Computed values

| formula | space group | theory | calculated bandgap [eV] |
|---|---|---|---|
| InSb4Te7 | #164 | r2SCAN+rVV10 | 0.0 |